DFT results

* orthorhombic Cs2MgH4 in Pnma, #62: r2SCAN meta-GGA bulk modulus 13 GPa
* tetragonal Mn3P in I-4, #82: r2SCAN meta-GGA density 6.20 g/cm3, ΔE vs. competing phases 24 meV atom⁻¹, E_coh per atom 3.66 eV/atom, electronic DOS g(E_F) 0.60 per eV per atom [expt.: density = 6.753 g/cm³ (X-ray)]
* monoclinic AgPdS4 in P2/c, #13: r2SCAN meta-GGA real permittivity ε′ at 633 nm 4.4, imaginary dielectric function ε_2(633 nm) 8.9
* tetragonal Cs3ZnCl5 in I4/mcm, #140: r²SCAN+rVV10 shifted to the HSE06 gap refractive index at 589 nm (E ⊥ c) 1.68, index of refraction for c-polarized light (589 nm) 1.67